Simulation summary

Hg2Nb2O7 in Fd-3m
functional: r2SCANh
unit cell volume (Z = 8): 1140 Å³

TiTe5 in Cmcm
functional: vdW-DF-cx
volume of the conventional unit cell: 736.3 Å³
number of atoms in the cell: 24
volume per atom: 30.68 Å³

ScTeCl in Pmmn
functional: r2SCAN+D3(BJ)
unit cell volume (Z = 2): 171.2 Å³

Tl4AsF in R-3m
functional: PBE+D3(BJ)
unit cell volume (hexagonal axes, Z = 3): 485.5 Å³
volume per atom: 26.97 Å³

CuAg2NiO4 in P2/m
functional: CHGNet 0.3.0 (machine-learned potential)
unit cell volume: 98.44 Å³
number of formula units Z: 1

Rh2TlO4 in Pnma
functional: DFT (r2SCAN)
unit cell volume (Z = 4): 330.4 Å³
volume per atom: 11.80 Å³

FeB in Pnma
functional: DFT (PBEsol)
cell volume: 61.87 Å³
number of formula units Z: 4

Zr2GeO6 in P-3m1
functional: rigid-ion Morse (force field)
unit cell volume: 93.43 Å³
number of atoms in the cell: 9
volume per atom: 10.38 Å³

beta-In2Se3 in R-3m
functional: r2SCAN+D3(BJ)
volume of the conventional unit cell (hexagonal axes, Z = 3): 381.9 Å³
volume per atom: 25.46 Å³

α-VSr2O4 in I4/mmm
functional: PET-OMat-S (machine-learned potential)
unit-cell volume (Z = 2): 194.0 Å³
volume per atom: 13.85 Å³

PaPt2In in P63/mmc
functional: DFT (r2SCAN)
conventional cell volume (8 atoms): 163.3 Å³
volume per atom: 20.41 Å³

ZrGeO4 in I4_1/amd
functional: MACE-MPA-0+D3(BJ) (machine-learned potential)
volume of the unit cell: 288.9 Å³
number of formula units Z: 4

Sr4ZrRu3O12 in C2/m
functional: DFT (r2SCAN)
cell volume V: 528.0 Å³
number of atoms in the cell: 40

Ti2CO in R-3m
functional: MACE-MPA-0 (machine-learned potential)
cell volume (hexagonal axes): 121.4 Å³
number of formula units Z: 3

Sn2CGe in Pmm2
functional: rev-vdW-DF2
remark: doubtful: it relaxed to a cell whose proportions differ from the given one's by over 8%
unit cell volume: 87.70 Å³
number of atoms in the cell: 4

Al2AgSbTe2 in I-4m2
functional: r2SCAN+rVV10
conventional cell volume: 359.3 Å³
number of atoms in the cell: 12

FeRhGa2 in I4/mmm
functional: DFT (r2SCAN)
conventional cell volume: 106.5 Å³
number of atoms in the cell: 8

Al2PdRu in Fm-3m
functional: revTPSS
unit cell volume (Z = 4): 216.0 Å³
volume per atom: 13.50 Å³

InScTe2 in R-3m
functional: PET-MAD-S 1.6 (machine-learned potential)
unit cell volume (hexagonal axes): 364.1 Å³
number of formula units Z: 3
volume per atom: 30.34 Å³

BiSeI in P2_1/m
functional: rVV10
conventional cell volume (Z = 2): 217.5 Å³

LiC in P-6m2
functional: DFT (PBEsol)
remark: doubtful
cell volume (Z = 1): 15.38 Å³

Lu3GaO6 in R3
functional: DFT (LDA)
cell volume V (hexagonal axes, Z = 3): 360.1 Å³

Y3Si2I in P-3m1
functional: DFT (PBEsol)
volume of the conventional unit cell: 157.3 Å³
number of atoms in the cell: 6

1T-HfSe2
functional: PBE+D3(BJ)
cell volume V: 72.90 Å³
number of atoms in the cell: 3